Calculated properties

Compound; Space group; Case; Functional; Bulk modulus [GPa]
MgMn7H6; Fm-3m, no. 225; -; r2SCAN; 95
TaPdPt2; Pmmn; -; LDA; 295
IrVO5; Pnma, no. 62; -; r2SCAN+U; 101
Sc6FeAl2; P-62m, no. 189; -; r2SCAN; 69
TaWMo2; P4/mmm, no. 123; -; r2SCAN; 269
TaRhCo2; P4/mmm, no. 123; -; PET-OMat-S (machine-learned potential); 239
Y5Bi4Sb; I4/m; -; r2SCAN+rVV10; 61
Cs2AgBiCl6 double perovskite; Fm-3m; -; PBEsol; 30
Ag2MnSnTe4; I-42m, no. 121; -; r2SCAN+rVV10; 44
Pd2O2F3; C2/c, no. 15; -; r2SCAN; 117
KBa11Ru4H24O3F; P4/m, no. 83; -; r2SCAN; 54
Y2HgAl; P4/mmm, no. 123; fixed Y2ZnAl cell; PBEsol; 91
Rh4B3; R-3m, no. 166; -; r2SCAN; 269
AgNi(O2)2; P-1; -; r2SCAN+U; 130
Sr3Sb2O; Cmcm, no. 63; -; r2SCAN+rVV10; 42
Ta3W2Sb; P4/nmm; -; r2SCAN+rVV10; 122